{"compound": "Au₄MgY₂Si₃", "space_group": "P-4m2, #115", "method": "r2SCAN meta-GGA", "principal EFG component Vzz at the Y site [×10²¹ V/m²]": 4.02, "Y-site field-gradient asymmetry parameter": 0.91, "principal EFG component Vzz at the Mg site [×10²¹ V/m²]": -0.70, "Mg-site field-gradient asymmetry parameter": 0.00, "magnitude of CQ(Mg) [MHz]": 3.36, "highest Mg NQR frequency [MHz]": 1.01}
{"compound": "SnNi₂Mg", "space_group": "P6₃/mmc, #194", "method": "r2SCAN meta-GGA", "ρλ figure of merit along the worst transport axis [×10⁻¹⁶ Ω m²]": 13.0}
{"compound": "InRu₅Y₂Si₂", "space_group": "P4/mbm, #127", "method": "r2SCAN meta-GGA", "avg. Bader charge (Y) [e]": 1.69, "avg. Bader charge (Ru) [e]": -0.97, "avg. Bader charge (In) [e]": 0.30, "avg. Bader charge (Si) [e]": 0.57}
{"compound": "ScY₅Sb₆", "space_group": "C2/m, #12", "method": "PET-OMat-S (machine-learned potential)", "ΔHf [eV atom⁻¹]": -1.12}
{"compound": "Sn₃InSc₂", "space_group": "I4₁/amd, #141", "method": "r2SCAN meta-GGA", "Sc-3d N(EF) per eV per Sc atom": 0.65, "In-5s N(EF) per eV per In atom": 0.068, "In-5p N(EF) per eV per In atom": 0.23, "Sn-5s N(EF) per eV per Sn atom": 0.029, "Sn-5p N(EF) per eV per Sn atom": 0.24}
{"compound": "V6Mo5Ge", "space_group": "Immm", "method": "r2SCAN meta-GGA", "cell volume per atom [Å^3/atom]": 14.2}
{"compound": "In₂Ga₂BN₅", "space_group": "Imm2, #44", "method": "r2SCAN meta-GGA", "lowest zone-center optical phonon frequency (negative if imaginary) [cm⁻¹]": -322.8}
{"compound": "Cd₂HgMgS₄", "space_group": "I-42m, #121", "system": "In_{Cd} defect, at the defect's most favorable μ limit", "method": "r²SCAN+rVV10 with HSE06 band edges", "defect formation energy ΔHD,q (q = +1, EF = EV) [eV]": -1.34, "defect formation energy ΔHD,q (q = 0, EF = EV) [eV]": 0.85}
{"compound": "Pd₂Ni₂Ti₃P₄", "space_group": "Pm, #6", "method": "r2SCAN meta-GGA", "cell volume per atom [Å^3/atom]": 14.2}
{"compound": "Mg3Y3PtCuZn", "space_group": "P3", "system": "neutral Pt-on-Mg antisite, 27-atom cell", "method": "r2SCAN meta-GGA", "mean radial shift ⟨Δr⟩ of the defect's first neighbours (negative if inward) [Å]": -0.074, "displacement d_max of the most displaced host atom [Å]": 0.185}
{"compound": "Pt₂BaSi", "space_group": "Pnma, #62", "method": "r2SCAN meta-GGA", "reflectance (λ = 450 nm) [%]": 37, "reflectance (λ = 550 nm) [%]": 47, "reflectance (λ = 633 nm) [%]": 51, "reflectance (λ = 650 nm) [%]": 52}
{"compound": "CdNa₂GeS₄", "space_group": "I-4, #82", "method": "r²SCAN+rVV10", "ab-plane hole mass [m_e]": 1.6, "c-axis hole mass mh,c [m_e]": 0.91}
{"compound": "YbLiSb", "space_group": "Pnma, #62", "system": "electrons", "method": "r²SCAN with spin–orbit coupling", "remark": "The undoped crystal's own electrons and holes change the coefficient by 10 μV/K or more up to 10²¹ per cm³ at 300 K, up to 10²¹ at 600 K and up to 10²¹ at 900 K, and the second set's often at heavier doping and lower temperature too. Those values hang on the overlap, and on giving electrons and holes the same relaxation time. r2SCAN can close a real gap", "maximum PF/τ at room temperature [×10¹⁰ W/(m K² s)]": 19, "maximum PF/τ at 600 K [×10¹⁰ W/(m K² s)]": 39, "maximum PF/τ at 900 K [×10¹⁰ W/(m K² s)]": 48}
{"compound": "(001)-oriented Pd₂V surface", "space_group": "Immm, #71", "system": "terminated by Pd over V", "method": "r2SCAN meta-GGA", "surface formation energy [J/m^2]": 1.87}
{"compound": "Au₅Cs₈I", "space_group": "I-4, #82", "method": "r2SCAN meta-GGA", "N(EF) including spin-orbit coupling [per eV per atom]": 0.84}
{"compound": "HgMgSi₂P₄", "space_group": "I-4, #82", "method": "r2SCAN meta-GGA", "cell volume per atom [Å^3/atom]": 20.9}
{"compound": "Al₂MnI₂Cl₆", "space_group": "C2/m, #12", "method": "HSE06 hybrid DFT", "theoretical minimum direct energy gap [eV]": 4.73, "theoretical band gap with SOC [eV]": 4.57}
{"compound": "NiCoZrHf", "space_group": "Amm2, #38", "method": "r2SCAN meta-GGA", "modulus of elasticity in shear [GPa]": 37.5, "modulus of elasticity [GPa]": 104, "ν": 0.38, "D_calc [g/cm³]": 9.98, "incompressibility K [GPa]": 147, "universal anisotropy index A^U": 3.6}
{"compound": "Co₂Fe₈Si", "space_group": "C2/m, #12", "method": "r2SCAN meta-GGA", "DOS at EF [per eV per atom]": 0.46}
{"compound": "manganotapiolite (Ta₂MnO₆)", "method": "r²SCAN+U", "effective mass of electrons [m_e]": 1.90}
{"compound": "Ga₅OsU", "space_group": "P4/mmm, #123", "system": "biaxially strained by +3% in the (100) plane", "method": "HSE12", "theoretical bandgap [eV]": 0.00}
{"compound": "OsMgF₆", "space_group": "R-3, #148", "method": "r2SCAN meta-GGA", "ab-plane hole mass [m_e]": 13, "c-axis hole mass mh,c [m_e]": 15}
{"compound": "monoclinic GaTe", "system": "I_{Te} defect, 4i site, fractional coordinates 0.04, 0, 0.33, growth regime where this defect forms most readily", "method": "r²SCAN+rVV10 with HSE06 band edges", "formation energy with the Fermi level at midgap [eV]": 1.10}
{"compound": "SnTiSc₂N", "space_group": "P4/mmm, #123", "method": "r2SCAN meta-GGA", "principal EFG component Vzz at the Sc site [×10²¹ V/m²]": -6.32, "Sc-site field-gradient asymmetry parameter": 0.21, "magnitude of CQ(Sc) [MHz]": 33.6, "highest Sc NQR frequency [MHz]": 7.17, "principal EFG component Vzz at the Ti site [×10²¹ V/m²]": -11.0, "Ti-site field-gradient asymmetry parameter": 0.00}